| Compound | Symmetry | Method | Remark | Net moment [μB/formula unit] |
|---|---|---|---|---|
| Fe3HoBC | #194 | r2SCAN | another spin order may be lower | 7.63 |
| manganese(II) perrhenate | #164 | r²SCAN+U | - | 0.00 |